Calculated properties

Task: estimate the DFT-r2SCAN result for the (021) surface of Y3CTe (space group Cmcm).
Answer: surface energy γ 0.90 J/m²

Task: estimate the DFT-PBEsol result for the (110) surface of MgY2 (space group P4/mmm) (7.8 Å film).
Answer: surface energy γ 1.04 J/m²

Q: What does r2SCAN+rVV10 give for the (110) surface of CdSbAs (space group I212121) (remark: may be polar)?
A: The surface energy γ is 0.80 J/m².

Task: estimate the DFT-PBEsol result for the (100) surface of Ta3W2Mo3 (space group Immm) (8.0 Å film).
Answer: surface energy γ 3.79 J/m²

Q: What does DFT-r2SCAN give for the (41-50) face of KBa3CaB3N6 (space group R-3m) (remark: may be polar)?
A: The surface energy γ is 0.87 J/m².

Q: What does r2SCAN+U+rVV10 give for the (100) surface of NiO (space group Fm-3m)?
A: The surface energy γ is 1.41 J/m².

Q: What does DFT-r2SCAN give for the (10-10) surface of CoPt2O6 (space group P-31m) (13.2 Å film)?
A: The surface energy γ is 2.61 J/m².

Q: What does DFT-r2SCAN give for the (111) surface of Ta3Nb7 (space group C2/m)?
A: The surface energy γ is 2.57 J/m².

Q: What does MACE-MPA-0 (machine-learned potential) give for the (1 1 0) face of Ti3Au5 (space group P4/mmm) (7.2 Å film)?
A: The surface energy γ is 1.08 J/m².

Task: estimate the DFT-r2SCAN result for the (1 0 1) face of Sr2AgHg2V3O12 (space group I41/acd).
Answer: surface energy γ 0.70 J/m²

Task: estimate the DFT-PBEsol result for the (1 0 0) face of BaNiSnGe2 (space group I4mm) (6.9 Å film).
Answer: surface energy γ 0.79 J/m²

Q: What does DFT-PBEsol give for the (110) surface of Ti3AuAl2 (space group P4/mmm) (8.0 Å film)?
A: The surface energy γ is 1.87 J/m².

Q: What does DFT-r2SCAN give for the (0 0 1) face of ScTa4B6 (space group Cmmm) (terminated by a half-occupied layer of Ta2B4 over ScTa2B2)?
A: The surface energy γ is 4.08 J/m².

Q: What does DFT-r2SCAN give for the (1 1 -1) face of AlNbO3 (space group P-1)?
A: The surface energy γ is 1.02 J/m².

Q: What does DFT-r2SCAN give for the (011) surface of Ba(N3)2 (space group P21/m)?
A: The surface energy γ is 0.27 J/m².

Task: estimate the DFT-PBEsol result for the (11-20) face of Y2SnC (space group R-3m) (5.4 Å film).
Answer: surface energy γ 1.41 J/m²